DFT results

O₃PdSr₂ in Immm, No. 71
functional: r2SCAN+rVV10
volume of the unit cell: 178.4 Å³
number of atoms in the cell: 12

CdO₆SnTe in P312, No. 149
functional: r2SCAN+rVV10
unit cell volume (Z = 1): 114.7 Å³

AuGeP in R3m, No. 160
functional: r²SCAN
volume of the unit cell (hexagonal axes): 166.8 Å³
number of formula units Z: 3
volume per atom: 18.53 Å³

MoNbV₂ in P4/mmm, No. 123
functional: r²SCAN
unit cell volume: 59.86 Å³
number of formula units Z: 1

AgNi₂Sn₂ in P3m1, No. 156
functional: GGA-PBEsol
volume of the unit cell (Z = 1): 83.00 Å³

AgSbTe in Pnma, No. 62
functional: r2SCAN+rVV10
unit cell volume (12 atoms): 391.3 Å³

HfOS in R-3m
functional: r²SCAN
cell volume (hexagonal axes): 311.2 Å³
number of formula units Z: 6

Ge₂Si₅Sn in P3m1, No. 156
functional: GGA-PBEsol
unit cell volume: 177.2 Å³
number of formula units Z: 1

AuInSn₂ in P4mm, No. 99
functional: MACE-MPA-0 (machine-learned potential)
cell volume V (Z = 1): 98.68 Å³
volume per atom: 24.67 Å³

BaLaO₆RuSr in F4̄3m, No. 216
functional: GGA-PBEsol
remark: not the ground state
conventional cell volume (40 atoms): 608.4 Å³

CCo₂Sn₂Y₂ in C2/m, No. 12
functional: PET-OMat-S (machine-learned potential)
cell volume V (Z = 2): 262.3 Å³

Na2MoO2F4 in P21/c
functional: r²SCAN
unit cell volume: 508.3 Å³
number of atoms in the cell: 36

B₂PdRh₂ in Cc, No. 9
functional: r²SCAN
cell volume: 227.0 Å³
number of atoms in the cell: 20

AlHf₂KO₆ in P4/mmm, No. 123
functional: SevenNet-0 (machine-learned potential)
unit cell volume (Z = 1): 133.9 Å³

La₃MoO₇ in Pmn2₁, No. 31
functional: r2SCAN+U
volume of the conventional unit cell: 656.0 Å³
number of formula units Z: 4

Au₂Rh₂Zn₃ in I4/mmm, No. 139
functional: r²SCAN
volume of the conventional unit cell (Z = 2): 203.6 Å³

AlGaIn₂O₆ in R3, No. 146
functional: GGA-PBEsol
unit cell volume (hexagonal axes, 30 atoms): 319.4 Å³

O₈TiV₂Zn in C2/m, No. 12
functional: HSE
unit cell volume: 294.0 Å³
number of atoms in the cell: 24

MgIr2Zn5 in P4/mmm
functional: r²SCAN
unit cell volume (8 atoms): 111.3 Å³

C₁₀H₈CoN₂S₂ in C2/c, No. 15
functional: r2SCAN+rVV10
conventional cell volume (92 atoms): 1086 Å³

Fe₂S₄Si in P4̄2m, No. 111
functional: r²SCAN
unit cell volume (7 atoms): 140.1 Å³
volume per atom: 20.02 Å³

GeHfRh in P6̄2m, No. 189
functional: r²SCAN
unit cell volume (Z = 3): 147.4 Å³
volume per atom: 16.38 Å³

PdV₄ in I4/mmm, No. 139
functional: GGA-PBEsol
cell volume (10 atoms): 133.0 Å³

PbSiO3 in Pnma
functional: GGA-PBE
volume of the unit cell: 328.8 Å³
number of formula units Z: 4

LaRhYZn in F4̄3m, No. 216
functional: r²SCAN
cell volume V: 365.8 Å³
number of formula units Z: 4
volume per atom: 22.86 Å³

delta-S₃Y₂
functional: revPBE
unit cell volume (Z = 6): 736.8 Å³

BaBi₂In₃ in C2/m, No. 12
functional: r2SCAN+rVV10
volume of the unit cell (24 atoms): 774.7 Å³

Ni₆SnSr₂ in C2/m, No. 12
functional: PET-OMat-S (machine-learned potential)
cell volume V: 308.2 Å³
number of formula units Z: 2
volume per atom: 17.12 Å³

Ag₂AuIn₆Ni₃Pd₃ in R3, No. 146
functional: r2SCAN+rVV10
unit cell volume (hexagonal axes): 799.5 Å³
number of atoms in the cell: 45

C₂H₈AuClN₄S₂ in C2/c, No. 15
functional: r2SCAN+rVV10
conventional cell volume: 864.0 Å³
number of formula units Z: 4

GeO₈Si₂Ti in C2, No. 5
functional: GGA-PBEsol
cell volume (24 atoms): 396.7 Å³

BiSbSe₃ in R3m, No. 160
functional: PBE+D3(BJ)
unit-cell volume (hexagonal axes): 407.5 Å³
number of atoms in the cell: 15
volume per atom: 27.17 Å³